Calculated properties

At the PET-OMAD-S (machine-learned potential) level, SnSi<sub>4</sub>Ge<sub>5</sub> (Imm2) shows a unit cell volume of 449.4 Å³, a number of formula units Z of 2 and a volume per atom of 22.47 Å³. According to PBEsol+D3(BJ), Bi<sub>2</sub>Al<sub>5</sub>AsSe<sub>3</sub> (Pmm2) has a unit cell volume of 292.2 Å³, a number of formula units Z of 1 and a volume per atom of 26.56 Å³. At the r2SCAN+rVV10 level, SnZnCu<sub>2</sub>Te<sub>2</sub>Se<sub>2</sub> (Fmm2) shows a unit cell volume of 813.8 Å³, a number of atoms in the cell of 32 and a volume per atom of 25.43 Å³. According to PBE+D3(BJ), Hf<sub>5</sub>S<sub>8</sub>Se<sub>2</sub> (P-3m1) has a unit cell volume of 330.8 Å³ and a number of formula units Z of 1. At the r2SCAN level, ZrCo5 (F-43m) shows a unit cell volume of 303.4 Å³ and a number of atoms in the cell of 24. According to rVV10, C<sub>6</sub>HBr<sub>2</sub>N<sub>3</sub>O<sub>6</sub> (C2) has a unit cell volume of 497.0 Å³, a number of formula units Z of 2 and a volume per atom of 13.81 Å³. At the r2SCAN+rVV10 level, BiZn2Mn2AlTe4 (R3m) shows a unit cell volume (hexagonal axes) of 899.4 Å³ and a number of formula units Z of 3. At the PBEsol level, HgCdTe<sub>2</sub> (P3m1) shows a unit cell volume of 137.8 Å³, a number of formula units Z of 1 and a volume per atom of 34.45 Å³.